With vdW-DF, we obtain for elemental antimony (Sb) in R-3m, no. 166 a unit cell volume (hexagonal axes, 3 atoms) of 97.06 Å³. Calculations on Y4RuNi in I422, no. 97 with MACE-MPA-0 (machine-learned potential) yield a unit cell volume (12 atoms) of 288.4 Å³ and a volume per atom of 24.03 Å³.